{"compound": "tetradymite-type Sb2SeTe2", "system": "gold dopant on an antimony site (Au_{Sb}), sublattice concentration 1/14", "method": "r2SCAN", "remark": "doubtful: it includes the strain energy of another functional's geometry", "substitutional energy [eV]": 1.1}